According to r2SCAN+rVV10, NbPt4SSe9 [P3m1] has a ΔH_f of -0.56 eV per atom.
According to r2SCAN+rVV10, Fm-3m CaF2(111) on R3m MoS2(0001) has a work of separation W_sep of 0.248 J m⁻², a shortest interatomic distance across the interface of 3.08 Å and an interface dipole potential step ΔV of 0.127 eV.